First-principles data

At the r²SCAN+rVV10 level, tetragonal AuIn₂Se₄ (space group I4̄) shows a volume of the unit cell of 378.0 Å³ and a number of atoms in the cell of 14.

At the DFT-HSE06 level, La6InGe2 (space group P-62m) shows a volume of the conventional unit cell (Z = 1) of 279.6 Å³ and a volume per atom of 31.07 Å³.

At the DFT-HSE06 level, Tl2Te3O7 (space group P-1) shows a cell volume (Z = 2) of 472.1 Å³.

At the r²SCAN+rVV10 level, monoclinic Sn₂TeSe₆ (space group C2/m) shows a volume of the unit cell of 486.6 Å³ and a number of formula units Z of 2.

According to vdW-DF-cx, tetragonal Tb₂MgNi₂ (space group P4/mbm) has a conventional cell volume of 195.3 Å³, a number of formula units Z of 2 and a volume per atom of 19.53 Å³.

According to DFT-PBEsol, rhombohedral BaTiO₃ (space group R3m) has a unit cell volume (hexagonal axes) of 191.9 Å³ and a number of atoms in the cell of 15.

According to DFT-PBE, orthorhombic In₅PS₄Cl₂ (space group Amm2) has a volume of the unit cell of 721.2 Å³ and a number of atoms in the cell of 24.

At the DFT-r2SCAN level, orthorhombic PtSn₄ (space group Ccce) shows a unit cell volume (Z = 4) of 476.2 Å³ and a volume per atom of 23.81 Å³.

According to DFT-PBEsol, Al2Ga2PAs3 (space group Pmm2) has a unit cell volume of 176.9 Å³, a number of formula units Z of 1 and a volume per atom of 22.11 Å³.

According to PET-OMat-S (machine-learned potential), fluorite-type VH₂ has a volume of the unit cell (12 atoms) of 74.79 Å³.

According to MACE-MPA-0 (machine-learned potential), tetragonal Gd₂O₃ (space group P4̄m2) has a cell volume V of 83.55 Å³ and a number of atoms in the cell of 5.

At the PET-OMat-S (machine-learned potential) level, VNi2 (space group I4/mmm) shows a volume of the conventional unit cell of 69.46 Å³ and a number of formula units Z of 2.

According to DFT-r2SCAN, cubic NiSeTe (space group P2₁3) has a unit cell volume (Z = 4) of 234.3 Å³ and a volume per atom of 19.52 Å³.

According to HISS+SOC, monoclinic MgZn₄Se₃Te₂ (space group Cm) has a unit cell volume of 513.7 Å³ and a number of formula units Z of 2.

At the MACE-MPA-0 (machine-learned potential) level, CuNb (space group Pm-3m) shows a conventional cell volume (2 atoms) of 30.45 Å³.

According to DFT-r2SCAN, YGa6 (space group P4/nbm) has a cell volume (Z = 2) of 264.3 Å³.

According to DFT-r2SCAN, Sr4Ir2Ga3 (space group C2/m) has a unit-cell volume of 480.1 Å³ and a number of atoms in the cell of 18.

At the SevenNet-l3i5 (machine-learned potential) level, monoclinic Sc₆SeS₅ (space group C2/m) shows a unit cell volume (24 atoms) of 436.8 Å³ and a volume per atom of 18.20 Å³.

According to DFT-r2SCAN, Ru3CuAl2 (space group P3m1) has a volume of the unit cell of 82.41 Å³ and a number of formula units Z of 1.

At the DFT-r2SCAN level, rhombohedral Y₆ZrN₇ (space group R3̄) shows a unit cell volume (hexagonal axes) of 595.1 Å³ and a number of atoms in the cell of 42.

At the DFT-PBEsol level, rhombohedral Ga₄Al₄NAs₇ (space group R3m) shows a volume of the conventional unit cell (hexagonal axes, Z = 3) of 1021 Å³.

At the SevenNet-0 (machine-learned potential) level, tetragonal Sr₂PbO₄ (space group I4/mmm) shows a volume of the unit cell of 235.0 Å³, a number of atoms in the cell of 14 and a volume per atom of 16.79 Å³.

According to r²SCAN+rVV10, orthorhombic ZrSBr (space group Pmmn) has a volume of the unit cell of 145.3 Å³, a number of formula units Z of 2 and a volume per atom of 24.22 Å³.

At the DFT-r2SCAN level, Tl2(OH)Cl (space group P21/m) shows a conventional cell volume (Z = 2) of 219.4 Å³.

According to DFT-PBEsol, rhombohedral La₃ZnN (space group R3̄c) has a unit cell volume (hexagonal axes, Z = 6) of 741.4 Å³ and a volume per atom of 24.71 Å³.

At the DFT-PBEsol level, rock-salt TaC (space group Fm-3m) shows a cell volume (Z = 4) of 87.83 Å³.

At the r²SCAN+D4 level, stishovite (SiO₂) (space group P4₂/mnm) shows a unit-cell volume of 46.44 Å³ and a number of formula units Z of 2.

According to BLYP, A15 V3Si (space group Pm-3n) has a unit cell volume of 108.7 Å³ and a number of formula units Z of 2.

According to HISS, Ti6Nb2VZn3 (space group Cmmm) has a volume of the unit cell (24 atoms) of 389.3 Å³.

At the LAK level, rocksalt PbTe shows a unit-cell volume (Z = 4) of 300.0 Å³.

According to r²SCAN+rVV10, orthorhombic La₄NTeSe₂ (space group Cmcm) has a cell volume V (32 atoms) of 910.4 Å³.

According to r²SCAN+rVV10, orthorhombic Sc₂Mn₃Zn₂Cd₂ (space group Fmm2) has a volume of the unit cell of 556.2 Å³ and a number of atoms in the cell of 36.